At the r²SCAN level, BaPd$_{2}$In$_{9}$ in P6/mmm, hexagonal shows a quadrupole coupling size (Pd) of 7.61 MHz and a highest NQR line (Pd) of 2.28 MHz.